* CH3NH3SnCl3 (space group Pm, No. 6): r²SCAN+rVV10 volume of the conventional unit cell 178.0 Å³, number of atoms in the cell 12
* Y2WO6 (space group C2/m, No. 12): DFT (r2SCAN) unit-cell volume 472.2 Å³, number of atoms in the cell 36
* AlGaP2 (space group P-4m2, No. 115): GFN1-xTB (tight binding) volume of the conventional unit cell 87.69 Å³, number of formula units Z 1, volume per atom 21.92 Å³
* spinel CdIn2Se4: SevenNet-l3i5 (machine-learned potential) volume of the unit cell 1550 Å³, number of atoms in the cell 56